First-principles data

[r²SCAN+rVV10] Sb4As3Se (space group Pm): ωp = 4.56 eV, rms Fermi velocity ⟨v_F²⟩^(1/2) = 7.47 ×10⁵ m/s, figure of merit ρ0λ = 19.5 ×10⁻¹⁶ Ω m², ħω_p,min = 3.16 eV, maximum plasma energy ħω_p = 5.77 eV, resistivity scaling figure of merit ρλ for the best axis = 13.2 ×10⁻¹⁶ Ω m²
[r2SCAN meta-GGA] Y5Ir2Ag (space group I4/mcm): ωp = 2.19 eV, rms Fermi velocity ⟨v_F²⟩^(1/2) = 2.70 ×10⁵ m/s, figure of merit ρ0λ = 29.5 ×10⁻¹⁶ Ω m², ħω_p,min = 2.03 eV, maximum plasma energy ħω_p = 2.27 eV, resistivity scaling figure of merit ρλ for the best axis = 28.0 ×10⁻¹⁶ Ω m²
[r2SCAN meta-GGA] YRh4In (space group F-43m): ωp = 3.63 eV, rms Fermi velocity ⟨v_F²⟩^(1/2) = 2.81 ×10⁵ m/s, figure of merit ρ0λ = 12.0 ×10⁻¹⁶ Ω m²
[r2SCAN meta-GGA] La5Ru2In (space group I4/mcm): ωp = 2.26 eV, rms Fermi velocity ⟨v_F²⟩^(1/2) = 2.47 ×10⁵ m/s, figure of merit ρ0λ = 25.9 ×10⁻¹⁶ Ω m², ħω_p,min = 1.91 eV, maximum plasma energy ħω_p = 2.42 eV, resistivity scaling figure of merit ρλ for the best axis = 22.6 ×10⁻¹⁶ Ω m²
[r2SCAN meta-GGA] Ca3Mg4Si4 (space group Immm): ωp = 1.33 eV, rms Fermi velocity ⟨v_F²⟩^(1/2) = 3.59 ×10⁵ m/s, figure of merit ρ0λ = 109 ×10⁻¹⁶ Ω m², ħω_p,min = 0.67 eV, maximum plasma energy ħω_p = 1.98 eV, resistivity scaling figure of merit ρλ for the best axis = 56.1 ×10⁻¹⁶ Ω m²
[r2SCAN meta-GGA] YAu2Al (space group P6_3/mmc): ωp = 4.67 eV, rms Fermi velocity ⟨v_F²⟩^(1/2) = 5.95 ×10⁵ m/s, figure of merit ρ0λ = 14.9 ×10⁻¹⁶ Ω m², ħω_p,min = 3.80 eV, maximum plasma energy ħω_p = 5.04 eV, resistivity scaling figure of merit ρλ for the best axis = 13.2 ×10⁻¹⁶ Ω m²
[r2SCAN meta-GGA] Ca4Ag3Al (space group Pmm2): ωp = 3.75 eV, rms Fermi velocity ⟨v_F²⟩^(1/2) = 4.72 ×10⁵ m/s, figure of merit ρ0λ = 18.1 ×10⁻¹⁶ Ω m², ħω_p,min = 3.07 eV, maximum plasma energy ħω_p = 4.33 eV, resistivity scaling figure of merit ρλ for the best axis = 14.1 ×10⁻¹⁶ Ω m²
[r2SCAN meta-GGA] HfRh5Ge (space group P4/mmm): ωp = 4.80 eV, rms Fermi velocity ⟨v_F²⟩^(1/2) = 4.35 ×10⁵ m/s, figure of merit ρ0λ = 10.1 ×10⁻¹⁶ Ω m², ħω_p,min = 4.74 eV, maximum plasma energy ħω_p = 4.83 eV, resistivity scaling figure of merit ρλ for the best axis = 9.95 ×10⁻¹⁶ Ω m²
[r2SCAN meta-GGA] YZr3 (space group P6_3/mmc): ωp = 3.00 eV, rms Fermi velocity ⟨v_F²⟩^(1/2) = 3.67 ×10⁵ m/s, figure of merit ρ0λ = 22.1 ×10⁻¹⁶ Ω m², ħω_p,min = 2.01 eV, maximum plasma energy ħω_p = 3.39 eV, resistivity scaling figure of merit ρλ for the best axis = 17.6 ×10⁻¹⁶ Ω m²
[r2SCAN meta-GGA] Sr3Sn13 (space group Amm2): ωp = 3.50 eV, rms Fermi velocity ⟨v_F²⟩^(1/2) = 5.62 ×10⁵ m/s, figure of merit ρ0λ = 25.2 ×10⁻¹⁶ Ω m², ħω_p,min = 2.55 eV, maximum plasma energy ħω_p = 4.84 eV, resistivity scaling figure of merit ρλ for the best axis = 14.8 ×10⁻¹⁶ Ω m²
[r2SCAN meta-GGA] ScZr3Co2 (space group Pmc21): ωp = 1.92 eV, rms Fermi velocity ⟨v_F²⟩^(1/2) = 1.71 ×10⁵ m/s, figure of merit ρ0λ = 25.2 ×10⁻¹⁶ Ω m², ħω_p,min = 1.54 eV, maximum plasma energy ħω_p = 2.49 eV, resistivity scaling figure of merit ρλ for the best axis = 16.1 ×10⁻¹⁶ Ω m²
[r2SCAN meta-GGA] Sc2Ni2Zn (space group Immm): ωp = 4.24 eV, rms Fermi velocity ⟨v_F²⟩^(1/2) = 4.27 ×10⁵ m/s, figure of merit ρ0λ = 12.5 ×10⁻¹⁶ Ω m², ħω_p,min = 2.89 eV, maximum plasma energy ħω_p = 5.75 eV, resistivity scaling figure of merit ρλ for the best axis = 7.56 ×10⁻¹⁶ Ω m²
[r2SCAN meta-GGA] YNi2Zn2 (space group I4/mmm): ωp = 4.36 eV, rms Fermi velocity ⟨v_F²⟩^(1/2) = 4.77 ×10⁵ m/s, figure of merit ρ0λ = 12.9 ×10⁻¹⁶ Ω m², ħω_p,min = 2.82 eV, maximum plasma energy ħω_p = 4.96 eV, resistivity scaling figure of merit ρλ for the best axis = 9.95 ×10⁻¹⁶ Ω m²
[r2SCAN meta-GGA] PtGe2 (space group P2_1/c): ωp = 4.87 eV, rms Fermi velocity ⟨v_F²⟩^(1/2) = 6.51 ×10⁵ m/s, figure of merit ρ0λ = 14.5 ×10⁻¹⁶ Ω m², ħω_p,min = 4.12 eV, maximum plasma energy ħω_p = 5.63 eV, resistivity scaling figure of merit ρλ for the best axis = 11.6 ×10⁻¹⁶ Ω m²
[r2SCAN meta-GGA] Sc4NiC2Bi (space group P-6m2): ωp = 3.62 eV, rms Fermi velocity ⟨v_F²⟩^(1/2) = 4.99 ×10⁵ m/s, figure of merit ρ0λ = 24.7 ×10⁻¹⁶ Ω m², ħω_p,min = 0.80 eV, maximum plasma energy ħω_p = 4.40 eV, resistivity scaling figure of merit ρλ for the best axis = 17.1 ×10⁻¹⁶ Ω m²
[r²SCAN+rVV10] RuSn6Bi2 (space group P-62m): ωp = 4.16 eV, rms Fermi velocity ⟨v_F²⟩^(1/2) = 5.98 ×10⁵ m/s, figure of merit ρ0λ = 18.1 ×10⁻¹⁶ Ω m², ħω_p,min = 3.71 eV, maximum plasma energy ħω_p = 4.93 eV, resistivity scaling figure of merit ρλ for the best axis = 11.8 ×10⁻¹⁶ Ω m²
[r2SCAN meta-GGA] TiCrSi4 (space group P2): ωp = 1.52 eV, rms Fermi velocity ⟨v_F²⟩^(1/2) = 1.85 ×10⁵ m/s, figure of merit ρ0λ = 43.5 ×10⁻¹⁶ Ω m², ħω_p,min = 1.12 eV, maximum plasma energy ħω_p = 1.86 eV, resistivity scaling figure of merit ρλ for the best axis = 29.6 ×10⁻¹⁶ Ω m²
[r2SCAN meta-GGA] Ca4Ir7As6 (space group Im-3m): ωp = 2.07 eV, rms Fermi velocity ⟨v_F²⟩^(1/2) = 2.57 ×10⁵ m/s, figure of merit ρ0λ = 33.0 ×10⁻¹⁶ Ω m²
[r2SCAN meta-GGA] YSc4Mg5 (space group P4/mmm): ωp = 3.14 eV, rms Fermi velocity ⟨v_F²⟩^(1/2) = 3.23 ×10⁵ m/s, figure of merit ρ0λ = 18.1 ×10⁻¹⁶ Ω m², ħω_p,min = 2.90 eV, maximum plasma energy ħω_p = 3.26 eV, resistivity scaling figure of merit ρλ for the best axis = 17.0 ×10⁻¹⁶ Ω m²
[r2SCAN meta-GGA] CeThIr2P2 (space group P-3m1): ωp = 2.15 eV, rms Fermi velocity ⟨v_F²⟩^(1/2) = 2.38 ×10⁵ m/s, figure of merit ρ0λ = 29.7 ×10⁻¹⁶ Ω m², ħω_p,min = 1.83 eV, maximum plasma energy ħω_p = 2.30 eV, resistivity scaling figure of merit ρλ for the best axis = 26.4 ×10⁻¹⁶ Ω m²
[r2SCAN meta-GGA] Ca2Pt6ZnB (space group R-3m): ωp = 3.98 eV, rms Fermi velocity ⟨v_F²⟩^(1/2) = 5.82 ×10⁵ m/s, figure of merit ρ0λ = 18.4 ×10⁻¹⁶ Ω m², ħω_p,min = 3.39 eV, maximum plasma energy ħω_p = 4.25 eV, resistivity scaling figure of merit ρλ for the best axis = 16.3 ×10⁻¹⁶ Ω m²
[r2SCAN meta-GGA] YZr5In6 (space group Immm): ωp = 3.75 eV, rms Fermi velocity ⟨v_F²⟩^(1/2) = 4.39 ×10⁵ m/s, figure of merit ρ0λ = 16.8 ×10⁻¹⁶ Ω m², ħω_p,min = 3.50 eV, maximum plasma energy ħω_p = 4.07 eV, resistivity scaling figure of merit ρλ for the best axis = 14.1 ×10⁻¹⁶ Ω m²
[r2SCAN meta-GGA] Sc2HfGa6 (space group P6/mmm): ωp = 4.73 eV, rms Fermi velocity ⟨v_F²⟩^(1/2) = 7.23 ×10⁵ m/s, figure of merit ρ0λ = 16.3 ×10⁻¹⁶ Ω m², ħω_p,min = 3.78 eV, maximum plasma energy ħω_p = 6.21 eV, resistivity scaling figure of merit ρλ for the best axis = 9.93 ×10⁻¹⁶ Ω m²
[r2SCAN meta-GGA] Hf2Cu5Zn5 (space group Pmmm): ωp = 4.16 eV, rms Fermi velocity ⟨v_F²⟩^(1/2) = 5.52 ×10⁵ m/s, figure of merit ρ0λ = 16.7 ×10⁻¹⁶ Ω m², ħω_p,min = 3.32 eV, maximum plasma energy ħω_p = 5.20 eV, resistivity scaling figure of merit ρλ for the best axis = 10.9 ×10⁻¹⁶ Ω m²
[r2SCAN meta-GGA] PdCu2Ga2 (space group C2/m): ωp = 7.04 eV, rms Fermi velocity ⟨v_F²⟩^(1/2) = 10.2 ×10⁵ m/s, figure of merit ρ0λ = 10.5 ×10⁻¹⁶ Ω m², ħω_p,min = 6.08 eV, maximum plasma energy ħω_p = 7.94 eV, resistivity scaling figure of merit ρλ for the best axis = 8.26 ×10⁻¹⁶ Ω m²
[r2SCAN meta-GGA] Y5Ir4Sn (space group P4/mmm): ωp = 3.93 eV, rms Fermi velocity ⟨v_F²⟩^(1/2) = 6.18 ×10⁵ m/s, figure of merit ρ0λ = 21.5 ×10⁻¹⁶ Ω m², ħω_p,min = 3.56 eV, maximum plasma energy ħω_p = 4.10 eV, resistivity scaling figure of merit ρλ for the best axis = 19.8 ×10⁻¹⁶ Ω m²
[r2SCAN meta-GGA] Pd3Pt3In (space group P6_3/m): ωp = 3.31 eV, rms Fermi velocity ⟨v_F²⟩^(1/2) = 2.19 ×10⁵ m/s, figure of merit ρ0λ = 12.6 ×10⁻¹⁶ Ω m², ħω_p,min = 3.15 eV, maximum plasma energy ħω_p = 3.60 eV, resistivity scaling figure of merit ρλ for the best axis = 10.7 ×10⁻¹⁶ Ω m²
[r2SCAN meta-GGA] YPd6Zn (space group P4/mmm): ωp = 4.12 eV, rms Fermi velocity ⟨v_F²⟩^(1/2) = 3.35 ×10⁵ m/s, figure of merit ρ0λ = 11.8 ×10⁻¹⁶ Ω m², ħω_p,min = 3.85 eV, maximum plasma energy ħω_p = 4.24 eV, resistivity scaling figure of merit ρλ for the best axis = 11.6 ×10⁻¹⁶ Ω m²
[r2SCAN meta-GGA] ErCdGa (space group P-62m): ωp = 1.83 eV, rms Fermi velocity ⟨v_F²⟩^(1/2) = 4.85 ×10⁵ m/s, figure of merit ρ0λ = 75.5 ×10⁻¹⁶ Ω m², ħω_p,min = 1.31 eV, maximum plasma energy ħω_p = 2.56 eV, resistivity scaling figure of merit ρλ for the best axis = 39.7 ×10⁻¹⁶ Ω m²
[r2SCAN meta-GGA] HfTa6Mo2 (space group C2/m): ωp = 5.06 eV, rms Fermi velocity ⟨v_F²⟩^(1/2) = 4.32 ×10⁵ m/s, figure of merit ρ0λ = 8.71 ×10⁻¹⁶ Ω m², ħω_p,min = 3.62 eV, maximum plasma energy ħω_p = 6.82 eV, resistivity scaling figure of merit ρλ for the best axis = 4.87 ×10⁻¹⁶ Ω m²
[r2SCAN meta-GGA] AgPd2S4 (space group Fd-3m): ωp = 2.75 eV, rms Fermi velocity ⟨v_F²⟩^(1/2) = 2.73 ×10⁵ m/s, figure of merit ρ0λ = 19.7 ×10⁻¹⁶ Ω m²
[r2SCAN meta-GGA] Mg6MnRh5 (space group Cmmm): ωp = 4.07 eV, rms Fermi velocity ⟨v_F²⟩^(1/2) = 5.33 ×10⁵ m/s, figure of merit ρ0λ = 16.9 ×10⁻¹⁶ Ω m², ħω_p,min = 3.78 eV, maximum plasma energy ħω_p = 4.56 eV, resistivity scaling figure of merit ρλ for the best axis = 13.4 ×10⁻¹⁶ Ω m²